compound, symmetry, case, method, remark, result
Rb2RhI2Br4, Fmmm, -, HSE06, -, calculated E_g (one spin channel) 1.83 eV
orthorhombic La6AgAu5, #71, -, r2SCAN, -, imaginary part of the dielectric constant due to interband transitions at 3 eV 4.6; imaginary part of the dielectric constant due to interband transitions at 5 eV 9.8
hexagonal Mn3SnO8, #186, at 300 K, r2SCAN+U, -, a-axis lattice thermal conductivity 30 W/mK; lattice thermal conductivity κ_l in the b direction 30 W/mK; κ_lat (c axis) 23 W/mK
tetragonal Sr2Rh4AgSb3, #115, -, r2SCAN, -, hyperbolic window width 0.00 eV; avg. Im ε_inter for λ from 800 to 2500 nm 31
Na5AmNbP4, Cc, -, r2SCAN, -, local magnetic moment on Am 6.36 μB; local magnetic moment on Nb 0.11 μB
hexagonal Sc4InAl, #187, -, PBEsol, without LO-TO splitting, maximum zone-center phonon frequency (no LO-TO splitting) 285 1/cm
cubic La4RuIn12, #229, -, r2SCAN, -, K_0 64 GPa
Ba6Te2Se3S, C2/m, holes, r2SCAN + spin-orbit coupling, -, max. power factor/τ (T = 300 K) 5.6 ×10¹⁰ W/(m K² s); max. power factor/τ (T = 600 K) 17 ×10¹⁰ W/(m K² s); max. power factor/τ (T = 900 K) 26 ×10¹⁰ W/(m K² s)
orthorhombic RaVSeS2, #38, -, r2SCAN+rVV10, -, ΔH_f -1.58 eV atom⁻¹
CaScTaCu2, I-4m2, -, WC, doubtful: it relaxed to a cell whose proportions differ from the given one's by over 8%, ΔH_f 0.23 eV atom⁻¹
monoclinic Pt2GeO6, #12, at 600 K, r2SCAN+rVV10, -, cubic-to-harmonic force ratio in percent at classical thermal displacements 16; percentage contribution of four-phonon processes to the scattering of heat-carrying phonons 7; coherence contribution to lattice thermal conductivity in percent 1
tetragonal AgGaSnSe4, #82, -, r2SCAN and r2SCAN+rVV10, signs depend on the cell's orientation, Pockels tensor component r41 -5.61 pm/V; Pockels tensor component r63 -4.23 pm/V; Pockels tensor component r13 1.22 pm/V; Pockels tensor component r51 0.78 pm/V
monoclinic AgCu8Sn3, #5, "neutral Vac_Cu (site 3 of 5), 48-atom cell", PBEsol, -, mean density of states in a window of roughly ±0.4 eV centred on E_F 0.272 states/eV per atom
PdSeO3, P21/m, -, r2SCAN+rVV10 shifted to the HSE06 gap, -, refractive index at 589 nm at 15° to the c axis 2.09; index of refraction at 589 nm along a principal axis tilted 22° from a 2.19; refractive index at 589 nm for light polarized along b 2.35
orthorhombic Ca2IrPdAl4, #38, -, r2SCAN, -, imaginary part of the dielectric constant due to interband transitions at 0.5 eV 65; imaginary part of the dielectric constant due to interband transitions at 0.75 eV 39; imaginary part of the dielectric constant due to interband transitions at 1 eV 25; imaginary part of the dielectric constant due to interband transitions at 1.25 eV 23; imaginary part of the dielectric constant due to interband transitions at 1.5 eV 19; imaginary part of the dielectric constant due to interband transitions at 2 eV 8.4
monoclinic Cs4AsH, #15, -, r2SCAN+rVV10, -, ΔH_f -0.38 eV atom⁻¹